With DFT (LDA), we obtain for hexagonal NiHfP in P6$_3$/mmc a formation energy of -1.20 eV/atom.
Calculations on MnP-type PdGe in Pnma with optB88-vdW yield a formation energy of -0.38 eV/atom.
With DFT-r2SCAN, we obtain for tetragonal Ni$_8$Sc in I4/mmm a formation energy of -0.12 eV/atom.
With r²SCAN+rVV10, we obtain for Sn3O2F2 in Pnma a formation energy of -1.78 eV/atom.